Calculated properties

At the rev-vdW-DF2 level, Pt₂Te₃ (No. 166) shows a total moment μ_tot of 0.00 μB per formula unit. According to DFT (r2SCAN), MgCuGa2 (Cmcm) has a total moment μ_tot of 0.00 μB per formula unit. At the rev-vdW-DF2 level, SbB2O3F3 (P-1) shows a total moment μ_tot of 0.00 μB per formula unit. At the r2SCAN+rVV10 level, InCsSiS₄ (No. 82) shows a total moment μ_tot of 0.00 μB per formula unit.